First-principles data

| Compound | Symmetry | Method | Result |
|---|---|---|---|
| Fr2TlInF6 | Fm-3m, no. 225 | DFT-r2SCAN | calculated Eg^dir 5.24 eV; bandgap calculated with spin–orbit coupling (SOC) 4.56 eV; calculated minimum vertical band gap in the presence of SOC 5.10 eV |
| ThSiO4 | I41/amd | DFT-HSE06 | calculated Eg^dir 7.00 eV; bandgap calculated with spin–orbit coupling (SOC) 6.92 eV |
| LiTl2RhBr6 | P-3m1, no. 164 | DFT-HSE06 | calculated Eg^dir 2.74 eV; bandgap calculated with spin–orbit coupling (SOC) 2.51 eV; calculated minimum vertical band gap in the presence of SOC 2.69 eV |
| ordered Hg0.5Cd0.5Te | Pnma, no. 62 | HSE06+D3 | calculated Eg^dir 1.22 eV; bandgap calculated with spin–orbit coupling (SOC) 1.04 eV; crystal density 7.38 g/cc; formation energy with respect to competing phases 32 meV/atom |
| Rb3KVCl6 | R-3c, no. 167 | DFT-HSE06 | calculated Eg^dir 4.26 eV |
| CsAgFeCl6 | C2 | DFT-HSE06 | calculated Eg^dir 1.62 eV |
| C15H16N2O6 | P21 | r2SCAN+rVV10 | calculated Eg^dir 3.40 eV |
| Na2ZnSiO4 | Pc, no. 7 | DFT-HSE06 | calculated Eg^dir 5.30 eV |